Calculated properties

crystal, method, remark, result
Fm-3m Rh2P (110) on Pm-3m Rb3AuO (110), r²SCAN+rVV10, this method failed a lab check: work of separation, work per unit area to separate the interface into two free surfaces 0.627 J/m2
Fdd2 PdF4 (010) on P2/c InNbO4 (010), r²SCAN+rVV10, -, work per unit area to separate the interface into two free surfaces 0.676 J/m2; minimum atom–atom distance between film and substrate 2.28 angstrom; interface dipole (ID) 3.07 eV
Pnma PdSi (011) on P-4m2 Si3Ge (110) [diamond structure (100)], r²SCAN+rVV10, this method failed a lab check: work of separation, work per unit area to separate the interface into two free surfaces 1.95 J/m2
Pbca PdS2 (001) on Cmcm KCuO2 (010), r²SCAN+rVV10, -, work per unit area to separate the interface into two free surfaces 0.279 J/m2; minimum atom–atom distance between film and substrate 3.23 angstrom; interface dipole (ID) 1.85 eV
Cr (110) on a B-type pentoxide-structured Nb2O5 (100) substrate, r²SCAN+rVV10, this method failed a lab check: a work of adhesion's change between two substrates, "reversible work per unit area to separate the interface into two free surfaces 2.15 J/m2; effective work of adhesion min(W_sep, 2γ_metal) 2.15 J/m2; Young's contact angle 108 degrees"
P42/mnm TaO2(100) on Fm-3m Ag(111), r²SCAN+rVV10, -, work per unit area to separate the interface into two free surfaces 0.613 J/m2; minimum atom–atom distance between film and substrate 2.43 angstrom; contact potential difference -0.195 eV
P6_3/mmc C (0001) on Fm-3m Pd (111), r²SCAN+rVV10, -, work per unit area to separate the interface into two free surfaces 0.624 J/m2; minimum atom–atom distance between film and substrate 2.94 angstrom; contact potential difference -1.13 eV
"Fm-3m CaF2 (110) on P4/nmm SrTiN2 (001), lattice match 2", r²SCAN+rVV10, -, work per unit area to separate the interface into two free surfaces 0.573 J/m2; minimum atom–atom distance between film and substrate 2.46 angstrom; interface dipole (ID) 0.534 eV
Pm-3m BaMoO3(100) on Fm-3m TaN(100), r²SCAN+rVV10, -, work per unit area to separate the interface into two free surfaces 2.00 J/m2; minimum atom–atom distance between film and substrate 2.06 angstrom; contact potential difference -0.0295 eV
Pn-3m Cu2O (111) on Fm-3m SnF3 (111), r²SCAN+rVV10, -, work per unit area to separate the interface into two free surfaces 0.63 J/m2; minimum atom–atom distance between film and substrate 1.92 angstrom; interface dipole (ID) 0.33 eV
P6_3/mmc Ru (0001) on P4_2/mnm ZnF2 (101), r²SCAN+rVV10, this method failed a lab check: work of separation, work per unit area to separate the interface into two free surfaces 1.19 J/m2
P6_3/mmc Ru (0001) on P-3m1 Ta2C (0001), r²SCAN+rVV10, -, work per unit area to separate the interface into two free surfaces 6.15 J/m2; minimum atom–atom distance between film and substrate 2.52 angstrom; contact potential difference 0.10 eV